Calculated properties

DFT-r2SCAN predicts that orthorhombic Hf<sub>3</sub>ZrTi<sub>4</sub>Al<sub>6</sub> (space group Imm2, No. 44) has a mean interatomic distance between zirconium and its 15 nearest neighbouring atoms of 3.116 Å.